{"formula": "MgAgAs-type PrPtBi", "xc": "r2SCAN+rVV10", "density [g/cm³]": 11.30, "energy above competing phases [meV/atom]": -91, "states at Fermi level [per eV per atom]": 0.01}
{"formula": "rhombohedral Co3Ni2", "sg": "R-3m", "xc": "PBEsol+DMFT", "largest lasting moment of a d shell in the paramagnet [μB]": 0.840, "largest instantaneous moment of a d shell [μB]": 1.643, "mass enhancement of the quasiparticles": 2.248}
{"formula": "monoclinic BaAu9Zn3", "sg": "C2/m", "xc": "r2SCAN meta-GGA", "electrons per atom (filled shells, Ba 5p)": 6.0, "band centre from the Fermi level (filled shells, Ba 5p) [eV]": -13.37, "electrons per atom (filled shells, Au 5d)": 9.8, "band centre from the Fermi level (filled shells, Au 5d) [eV]": -4.53, "electrons per atom (filled shells, Zn 3d)": 10, "band centre from the Fermi level (filled shells, Zn 3d) [eV]": -7.76}
{"formula": "rock-salt SnTe", "sg": "Fm-3m", "xc": "r2SCAN meta-GGA", "calculated band gap [eV]": 0.13, "measured": "band gap 0.18 eV (NaCl type, 300 K)"}
{"formula": "Co3CuN", "sg": "Pm-3m", "case": "(100) surface, ending in Co2N over CoCu", "xc": "r2SCAN meta-GGA", "work function [eV]": 5.03}
{"formula": "Ti5Cu4Pt", "sg": "P4/mmm", "xc": "DFT (PBEsol)", "density of states within about 0.2 eV of the Fermi level [states/eV per atom]": 1.125, "spin polarisation near the Fermi level [%]": -3.74, "largest spin moment on one atom [μB]": 0.489}
{"formula": "δ-Er2S3", "sg": "P2_1/m", "case": "r2SCAN-optimized structure", "xc": "HSE06 hybrid DFT", "remark": "4f levels left out", "calculated least direct gap [eV]": 2.30, "measured": "band gap 2.58 eV (monoclinic, single crystal)"}
{"formula": "CSe2", "sg": "P-3m1", "xc": "rVV10", "calculated band gap [eV]": 0.00}